r²SCAN predicts that C8H6Cl2HgN4 in P2/c, no. 13 has a r2SCAN band gap without spin-orbit coupling of 2.76 eV.

r²SCAN predicts that Ba3O9PbSn2 in P-3m1, no. 164 has a r2SCAN band gap without spin-orbit coupling of 0.41 eV.

r²SCAN gives ordered Mg0.25Hg0.75Se in I-42m, no. 121 a r2SCAN band gap without spin-orbit coupling of 0.34 eV.

r²SCAN predicts that C7H16NPSi in P21/m, no. 11 has a r2SCAN band gap without spin-orbit coupling of 3.01 eV.